## Sc2GeO5 (space group C2/c), uniaxial [010] strain of +2%
r2SCAN results
remark: without LO-TO splitting
highest zone-center phonon: 835 cm⁻¹

## CuPt-type In0.5Al0.5P, -2% (0001) biaxial strain
PBEsol results
remark: without LO-TO splitting
highest zone-center phonon: 424 cm⁻¹